KCuVN₂ [P4̄m2, No. 115] by DFT-PBEsol -> volume of the unit cell (Z = 1) 74.86 Å³
Ga₂PAs [Pm, No. 6] by DFT (LDA) -> volume of the unit cell 249.8 Å³, number of formula units Z 3
fcc ruthenium by LAK -> volume of the unit cell (4 atoms) 56.54 Å³
Y4Ir2Pd [R-3m] by DFT-r2SCAN -> volume of the unit cell (hexagonal axes, Z = 3) 478.6 Å³
ZrCu2Si2 [Fmmm] by MACE-MPA-0 (machine-learned potential) -> volume of the unit cell 288.4 Å³, number of atoms in the cell 20
AuSn8Sb [C222] by SevenNet-l3i5 (machine-learned potential) -> volume of the unit cell 563.0 Å³, number of atoms in the cell 20
SnGe₅Pb₂ [Pmm2, No. 25] by rSCAN -> volume of the unit cell 231.1 Å³, number of formula units Z 1
KCo₃O₆ [Pmm2, No. 25] by DFT-r2SCAN -> volume of the unit cell (40 atoms) 516.4 Å³
ZnO [R3m] by DFT-HSE06 -> volume of the unit cell (hexagonal axes, 18 atoms) 214.9 Å³, volume per atom 11.94 Å³
Zn₃Se₂S [Cmc2₁, No. 36] by DFT-PBEsol -> volume of the unit cell 511.4 Å³, number of formula units Z 4
Bi₂HgO₂S₂ [P4̄m2, No. 115] by DFT-r2SCAN -> volume of the unit cell 136.6 Å³, number of atoms in the cell 7
RbPb₂O₆I [Fm3̄m, No. 225] by DFT-PBEsol -> volume of the unit cell (40 atoms) 643.6 Å³, volume per atom 16.09 Å³
TaZnAl₂ [I4̄m2, No. 119] by optB86b-vdW -> volume of the unit cell (Z = 2) 125.0 Å³, volume per atom 15.62 Å³
K₂InBO₄ [F4̄3m, No. 216] by DFT-r2SCAN -> volume of the unit cell 507.8 Å³, number of formula units Z 4
K₄Co₇O₁₆ [P2₁, No. 4] by CAM-B3LYP -> volume of the unit cell (Z = 2) 669.8 Å³
K2Ce(PO4)2 [I41/amd] by RPBE -> volume of the unit cell 888.7 Å³, number of formula units Z 4, volume per atom 17.09 Å³
hcp indium by SevenNet-0 (machine-learned potential) -> volume of the unit cell 55.31 Å³, number of atoms in the cell 2
Mg₃Hg₂Se₅ [C2, No. 5] by r²SCAN+rVV10 -> volume of the unit cell 542.6 Å³, number of formula units Z 2
CaBe₂Al₂P₄ [P3̄m1, No. 164] by DFT-r2SCAN -> volume of the unit cell (Z = 1) 162.6 Å³, volume per atom 18.07 Å³
holmium pyrogermanate [Fd3̄m, No. 227] by DFT-r2SCAN -> volume of the unit cell 963.6 Å³, number of atoms in the cell 88
Zr₂Cl₃ [P3̄m1, No. 164] by r²SCAN+rVV10 -> volume of the unit cell (10 atoms) 218.8 Å³
LiMnAs [P4/nmm, No. 129] by r²SCANh -> volume of the unit cell (6 atoms) 108.1 Å³, volume per atom 18.01 Å³
Ca₃HfRh₈ [P3m1, No. 156] by DFT-r2SCAN -> volume of the unit cell (Z = 1) 205.6 Å³, volume per atom 17.13 Å³
RbKCd₂As₂ [P3̄m1, No. 164] by MACE-MPA-0 (machine-learned potential) -> volume of the unit cell (6 atoms) 193.5 Å³
ErNbSi [P4/nmm, No. 129] by DFT-HSE06 (remark: doubtful: the run may have ended in a false, metastable or unconverged electronic or spin state) -> volume of the unit cell (Z = 2) 128.7 Å³, volume per atom 21.45 Å³
hexagonal MnCoGe [P63/mmc] by DFT-PBEsol -> volume of the unit cell (Z = 2) 70.19 Å³
AgGaSe2O8 [C2/m] by r²SCAN+D3(BJ)-ATM -> volume of the unit cell (Z = 2) 313.0 Å³
Pb₅SnS₃Te₃ [P3m1, No. 156] by DFT-r2SCAN -> volume of the unit cell (12 atoms) 361.8 Å³, volume per atom 30.15 Å³
Rh₈In [I4/mmm, No. 139] by DFT-r2SCAN -> volume of the unit cell (Z = 2) 259.8 Å³
IrSeI [P3m1, No. 156] by optB86b-vdW -> volume of the unit cell (3 atoms) 72.36 Å³
Pd₇₂PtSi₂₃ [P1, No. 1] by DFT-r2SCAN -> volume of the unit cell 1400 Å³, number of formula units Z 1
TiIn₃ [I4/mmm, No. 139] by r²SCAN-L -> volume of the unit cell 170.3 Å³, number of atoms in the cell 8, volume per atom 21.29 Å³